DFT results

rhombohedral NaScO₂(101̄4)/tetragonal Ba₂SnO₄(001) interface by r2SCAN+rVV10 with HSE06 band edges → barrier height for holes going from NaScO₂ to Ba₂SnO₄ -0.286 eV, barrier height for electrons going from Ba₂SnO₄ to NaScO₂ 1.08 eV
cubic ScPtSb(110)/cubic Si(110) interface by r2SCAN+rVV10 with HSE06 band edges → barrier height for holes going from ScPtSb to Si 0.677 eV, barrier height for electrons going from Si to ScPtSb 0.339 eV
orthorhombic Na₃AgO₂(011)/monoclinic LaNbO₄(110) interface by r2SCAN+rVV10 with HSE06 band edges → barrier height for holes going from Na₃AgO₂ to LaNbO₄ 1.80 eV, barrier height for electrons going from LaNbO₄ to Na₃AgO₂ -1.17 eV
tetragonal AlGaAs₂(100) [zincblende (110)]/cubic AlAs(110) interface by r2SCAN+rVV10 with HSE06 band edges (remark: not checked against measurements) → barrier height for holes going from AlGaAs₂ to AlAs 0.33 eV, barrier height for electrons going from AlAs to AlGaAs₂ 0.10 eV
cubic AlAs(110)/tetragonal BiOCl(001) interface by r2SCAN+rVV10 with HSE06 band edges → barrier height for holes going from AlAs to BiOCl 2.96 eV, barrier height for electrons going from BiOCl to AlAs 1.58 eV
cubic SiGe(110)/cubic Ge(110) interface, coincidence cell 2 by r2SCAN+rVV10 with HSE06 band edges (remark: this method missed its lab check) → barrier height for holes going from SiGe to Ge -0.42 eV, barrier height for electrons going from Ge to SiGe -0.08 eV
tetragonal YPO₄(110)/rhombohedral CaPdF₆(011̄2) interface by r2SCAN+rVV10 with HSE06 band edges → barrier height for holes going from YPO₄ to CaPdF₆ 1.23 eV, barrier height for electrons going from CaPdF₆ to YPO₄ 4.67 eV
cubic NbRuSb(110)/cubic GaN(110) interface by r2SCAN+rVV10 with HSE06 band edges → barrier height for holes going from NbRuSb to GaN 1.50 eV, barrier height for electrons going from GaN to NbRuSb -0.51 eV